At the PBEsol level, H5KRb4 (space group R-3m) shows a unit-cell volume (hexagonal axes) of 756.0 Å³ and a number of formula units Z of 3.
According to r2SCAN, Cu4ErPd (space group F-43m) has a cell volume V (24 atoms) of 338.4 Å³.
At the r²SCAN-L level, COTa2 (space group P4/mmm) shows a volume of the conventional unit cell (Z = 1) of 44.64 Å³.
At the r²SCAN+rVV10 level, AsCuGeS (space group P3m1) shows a volume of the unit cell of 79.36 Å³ and a number of atoms in the cell of 4.
At the r2SCAN level, MgNdPt (space group P-62m) shows a volume of the conventional unit cell of 202.9 Å³ and a number of atoms in the cell of 9.
At the r²SCAN+rVV10 level, B2Be2Li5Mo8N32Si12 (space group C2/m) shows a unit cell volume (122 atoms) of 1155 Å³.
According to LDA, Ga2NP (space group R3m) has a cell volume (hexagonal axes, 24 atoms) of 367.1 Å³.
At the r2SCAN level, A15 SnTa3 shows a unit cell volume (Z = 2) of 148.3 Å³.
According to r2SCAN, CdHg3S4 (space group P-43m) has a cell volume of 206.9 Å³, a number of atoms in the cell of 8 and a volume per atom of 25.87 Å³.
According to PET-MAD-S 1.6+D3(BJ) (machine-learned potential), P2S (space group P21/m) has a conventional cell volume of 115.9 Å³ and a number of formula units Z of 2.
According to r2SCAN, Ir3O8W (space group Immm) has a unit cell volume (24 atoms) of 260.6 Å³ and a volume per atom of 10.86 Å³.
According to r2SCAN, BaMoO4 (space group I41/amd) has a cell volume V (Z = 4) of 459.1 Å³.